First-principles data

DFT-r2SCAN run on Zr5IrCu4 (P4/mmm, #123) finished: states at the Fermi level = 0.62 per eV per atom
DFT-r2SCAN run on La2PtGa2 (C2/m, #12) (remark: metallic, and in good metals electrons carry most of the heat) finished: bulk over shear modulus = 3.31, longitudinal sound speed = 3.37 km/s, transverse sound speed = 1.56 km/s, mean sound speed = 1.76 km/s, Debye temperature = 179 K, minimum lattice thermal conductivity = 0.42 W/(m K)
r2SCAN+rVV10 run on La6NTe5 (C2/m, #12) finished: plasma frequency = 2.66 eV, rms Fermi velocity = 3.57 ×10⁵ m/s, resistivity times mean free path = 25.9 ×10⁻¹⁶ Ω m², lowest plasma frequency = 2.55 eV, highest plasma frequency = 2.84 eV, resistivity times mean free path along best axis = 23.7 ×10⁻¹⁶ Ω m²
r2SCAN+rVV10 run on C2H4N4S (P21/c, #14) finished: mean Bader basin volume (C) = 5.5 Å³, mean Bader basin volume (H) = 3.1 Å³, mean Bader basin volume (N) = 16.0 Å³, mean Bader basin volume (S) = 20.6 Å³
HSE06 with spin–orbit coupling run on Aurivillius-phase BaBi2Ta2O9 (I4/mmm, #139), electron carriers finished: Seebeck coefficient at 900 K (doping 1e+18 per cm³) = -667 μV/K, Seebeck coefficient at 900 K (doping 1e+19 per cm³) = -469 μV/K, Seebeck coefficient at 900 K (doping 1e+20 per cm³) = -272 μV/K, Seebeck coefficient at 900 K (doping 1e+21 per cm³) = -87 μV/K
a dielectric-dependent hybrid with spin–orbit coupling run on Ba0.5Pb0.5Zr0.25Hf0.75O3/SrHfO3 heterostructure (substrate: SrHfO3(001)) finished: hole barrier from the first layer into the second = 0.892 eV, computed first layer's gap = 4.187 eV, computed second layer's gap = 6.437 eV
r2SCAN+rVV10 with dielectric-dependent hybrid r2SCAN band edges run on ZnSe (110)/Ga2AsP (100) [zincblende (110)], coincidence cell 3 (remark: this method missed its lab check) finished: valence offset (film less substrate) = -1.03 eV, conduction offset (film less substrate) = -0.13 eV
DFT-r2SCAN run on Fe14IrGa (Cmmm, #65) finished: magnetisation = 2.29 T, spin polarisation at Fermi level = -39 %